Simulation summary

- Cu8AgAu in P2/m: EAM (force field) volume of the conventional unit cell (Z = 1) 132.1 Å³
- monoclinic Hg2Zn6S6TeSe in Pm: PBEsol volume of the conventional unit cell 351.6 Å³, number of formula units Z 1
- fcc Ir in Fm-3m: optB88-vdW volume of the conventional unit cell (4 atoms) 58.40 Å³
- CoNiAl2 in P4/mmm: EAM (force field) volume of the conventional unit cell (4 atoms) 52.75 Å³
- TiRuP in P-62m: MACE-MPA-0 (machine-learned potential) volume of the conventional unit cell (Z = 3) 123.8 Å³
- ZnSnO3 in Amm2: r2SCAN volume of the conventional unit cell 165.9 Å³, number of atoms in the cell 10
- Mo3Ru in P4/mmm: HSE06 volume of the conventional unit cell (Z = 1) 59.83 Å³
- triclinic Rh4Ir6NiRu in P-1: PET-OMat-S (machine-learned potential) volume of the conventional unit cell 168.4 Å³, number of formula units Z 1
- tetragonal CaIr2SiGe in I4mm: LDA volume of the conventional unit cell 167.4 Å³, number of atoms in the cell 10
- tetragonal FeSn2Te2F2 in P-4m2: r2SCAN volume of the conventional unit cell 159.5 Å³, number of formula units Z 1
- trigonal In4P3As in P3m1: PBEsol volume of the conventional unit cell (8 atoms) 208.3 Å³
- cubic MnCo2 in Fd-3m: LDA volume of the conventional unit cell (Z = 8) 263.2 Å³, volume per atom 10.97 Å³
- Zn2PtO4 in P4122: r2SCAN volume of the conventional unit cell 311.6 Å³, number of formula units Z 4
- orthorhombic HfTiV in Imma: r2SCAN volume of the conventional unit cell 218.2 Å³, number of formula units Z 4
- monoclinic Ti4Pd3Au in Pm: PBEsol volume of the conventional unit cell (Z = 1) 123.9 Å³
- rhombohedral Cu5Ge2 in R-3m: r2SCAN volume of the conventional unit cell (hexagonal axes) 284.3 Å³, number of atoms in the cell 21, volume per atom 13.54 Å³
- La3AgAl2 in P4/mmm: r2SCAN volume of the conventional unit cell (Z = 1) 166.0 Å³
- BeCaO2 in I-42d: PBEsol volume of the conventional unit cell 161.0 Å³, number of atoms in the cell 16, volume per atom 10.06 Å³
- hexagonal Ti2ZnN in P63/mmc: HISS volume of the conventional unit cell 102.6 Å³, number of atoms in the cell 8
- zinc-blende indium phosphide: PBEsol volume of the conventional unit cell 203.4 Å³, number of atoms in the cell 8
- tetragonal LaNi5Sb3 in P4/mmm: r2SCAN volume of the conventional unit cell 156.2 Å³, number of formula units Z 1
- rhombohedral Si9C in R3m: vdW-DF3-opt1 volume of the conventional unit cell (hexagonal axes) 548.4 Å³, number of atoms in the cell 30
- AsSbSe3 in R3m: LDA volume of the conventional unit cell (hexagonal axes, Z = 3) 353.5 Å³
- tetragonal CdHg4Se4Te in I-4m2: PET-OMat-S (machine-learned potential) volume of the conventional unit cell 636.4 Å³, number of formula units Z 2, volume per atom 31.82 Å³